First-principles data

Compound	Symmetry	System	Method	Remark	Result
MgSc2InN	P4/mmm	-	DFT (r2SCAN)	-	calculated band gap 0.0 eV
intermetallic LaPd2In2	P21/m, monoclinic	-	DFT (r2SCAN)	-	bulk modulus 90 GPa
B19′ NiTi	-	ε_[100] = +2%, uniaxial	DFT (PBEsol)	-	density of states within about 0.2 eV of the Fermi level 0.723 states/eV per atom; mean Fermi velocity 2.416 10⁵ m/s
O1 P1 Y1 Zn1	R-3m, rhombohedral	-	hybrid DFT (HSE06)	-	calculated least direct gap 2.07 eV; calculated band gap with spin-orbit coupling 1.99 eV; density 5.07 g/cm³; energy above competing phases -26 meV/atom
WCrP2 (tungsten chromium phosphide)	Pmc21, orthorhombic	-	DFT (r2SCAN)	-	nearest neighbours (Cr–P) 2.33 Å; nearest neighbours (W–P) 2.43 Å
intermetallic Ir3Ga2Al	P4/mmm, tetragonal	-	DFT (r2SCAN)	-	phonon-limited resistivity at 300 K 11 μΩ cm
BeCd2Zn2Te5 (beryllium cadmium zinc telluride)	Imm2, orthorhombic	-	DFT (PBEsol)	-	lowest optical phonon at the zone centre (negative if imaginary) 31.64 cm⁻¹
intermetallic BaSrNi	C2/m, monoclinic	-	r2SCAN+rVV10	-	mean Bader basin volume (Ba) 45.3 Å³; mean Bader basin volume (Sr) 42.0 Å³; mean Bader basin volume (Ni) 31.3 Å³
W2Si	P-31m	+1% biaxial strain in the (0001) plane	DFT (PBEsol)	-	volume 18 Å³/atom
As2 O6 Pb1	P63/mcm, hexagonal	-	hybrid DFT (HSE06)	-	calculated band gap 4.0 eV
intermetallic Mg2In6Bi	C2/m, monoclinic	-	DFT (r2SCAN)	-	calculated band gap 0.0 eV
P4/mmm NbRu (101)/P-3m1 BaMg2Sb2 (10-11) junction	-	-	r2SCAN+rVV10	this method failed a lab check: work of separation	work of separation 1.53 J/m²